Simulation summary

B4 Ba1 S7 (Pmn2₁); HSE06; computed smallest direct band-gap energy E_g,dir 3.78 eV; bandgap calculated with spin–orbit coupling (SOC) 3.76 eV
Ca3 In1 Mg2 (Cmmm); r2SCAN; Im ε_inter at ħω = 0.5 eV 54; Im ε_inter at ħω = 0.75 eV 18; Im ε_inter at ħω = 1 eV 6.6; Im ε_inter at ħω = 1.25 eV 7.2; Im ε_inter at ħω = 1.5 eV 10; Im ε_inter at ħω = 2 eV 15
Ba1 Ca1 Te3 Zn1 (Cmcm); r2SCAN + spin-orbit coupling; intrinsic a-axis thermopower at 900 K -494 μV/K; undoped thermopower at 900 K with ∇T along b -82 μV/K
Al1 H1 Si1 Sr1 (P3m1), T = 300 K; r2SCAN; intragrain lattice thermal conductivity along a for a grain size of 100 nm 7.3 W/mK; lattice thermal conductivity along the b axis within a single 100 nm grain 7.3 W/mK; grain-interior phonon thermal conductivity parallel to c at 100 nm grain size 3.8 W/mK
Bi1 Nd3 S8 Tl4 (R-3m); r2SCAN+rVV10; electron DOS effective mass 0.78 mₑ; electron effective density of states (Nc) at 300 K 1.7e+19 cm⁻³; CB1–CB2 separation 0.00 eV; valence-band hole effective mass 0.38 mₑ; m_dh* 0.39 mₑ; N_V (300 K) 6e+18 cm⁻³
Ge1 La3 Pt8 (R3m); r2SCAN; unscreened plasma energy of the conduction electrons 2.87 eV; lowest bare plasma energy over all polarisations 2.81 eV; lowest plasmon energy 12.02 eV; solar absorptance α_s (opaque) 45 %; daylight transmittance of a 10 nm film 20 %; energy width ΔE of the hyperbolic window 0.00 eV
Nb5 Ta4 Ti2 (P-1); r2SCAN; electronic density of states at the Fermi level N(E_F) 1.36 per eV per atom
MnGe (manganese monogermanide) (P4/mmm), (101) face; r2SCAN; E_vac − E_F 4.30 eV